hexagonal O6Ru2Sr in P6_3/mcm, at 300 kelvin by r2SCAN => median heat-carrier MFP 25 nm, median group velocity of heat-carrying phonons 2.6 km/s, median phonon scattering time for heat-carrying modes 9.6 ps
triclinic Co3Mg2O8 in P-1, at 600 kelvin by r2SCAN+U => median heat-carrier MFP 21 nm, median group velocity of heat-carrying phonons 4.5 km/s, median phonon scattering time for heat-carrying modes 4.2 ps
hexagonal As2Ca3P in P-62m, at 600 kelvin by r2SCAN+rVV10 => median heat-carrier MFP 20 nm, median group velocity of heat-carrying phonons 3.0 km/s, median phonon scattering time for heat-carrying modes 6.2 ps
cubic F10KYb3 in Fm-3m, at 300 kelvin by r2SCAN => median heat-carrier MFP 28 nm, median group velocity of heat-carrying phonons 2.4 km/s, median phonon scattering time for heat-carrying modes 9.7 ps
monoclinic As2Ba2O5 in P2_1/c, at 300 kelvin by r2SCAN => median heat-carrier MFP 9.4 nm, median group velocity of heat-carrying phonons 1.9 km/s, median phonon scattering time for heat-carrying modes 4.4 ps
alpha-Bi2Se3, at 300 kelvin by r2SCAN+rVV10 => median heat-carrier MFP 34 nm, median group velocity of heat-carrying phonons 1.5 km/s, median phonon scattering time for heat-carrying modes 23 ps
Ca3MgFe2(CO3)6 in P-1, at 600 K by r2SCAN+U => median heat-carrier MFP 6.3 nm, median group velocity of heat-carrying phonons 3.1 km/s, median phonon scattering time for heat-carrying modes 1.9 ps
orthorhombic K2Te2Zn in Ibam, at 300 kelvin by r2SCAN+rVV10 => median heat-carrier MFP 19 nm, median group velocity of heat-carrying phonons 1.4 km/s, median phonon scattering time for heat-carrying modes 10 ps
monoclinic Ca6SSe5 in C2/m, at 600 kelvin by r2SCAN+rVV10 => median heat-carrier MFP 25 nm, median group velocity of heat-carrying phonons 2.7 km/s, median phonon scattering time for heat-carrying modes 9.0 ps
Zn4MnS5 in P3m1, at 300 K by r2SCAN => median heat-carrier MFP 270 nm, median group velocity of heat-carrying phonons 2.5 km/s, median phonon scattering time for heat-carrying modes 96 ps
AgHf2TeO8 in Cmmm, at 600 K by r2SCAN => median heat-carrier MFP 17 nm, median group velocity of heat-carrying phonons 2.8 km/s, median phonon scattering time for heat-carrying modes 4.9 ps
Sr2Mn(BO3)2 in C2/m, at 600 K by r2SCAN+U => median heat-carrier MFP 5.3 nm, median group velocity of heat-carrying phonons 2.9 km/s, median phonon scattering time for heat-carrying modes 1.6 ps